## V₃CS₃ in P2₁/m, #11
r2SCAN results
energy above hull: 188 meV/atom
cohesive energy: 5.30 eV/atom
states at Fermi level: 0.24 per eV per atom
unenhanced Sommerfeld coefficient: 3.92 mJ/(mol K²)
density: 4.35 g/cm³

## ordered Sn₀.₅Ge₀.₅As in Ima2, #46
r2SCAN results
energy above hull: 102 meV/atom
cohesive energy: 3.19 eV/atom
states at Fermi level: 0.30 per eV per atom
unenhanced Sommerfeld coefficient: 1.42 mJ/(mol K²)
density: 6.22 g/cm³
formation energy with spin-orbit coupling: 0.035 eV/atom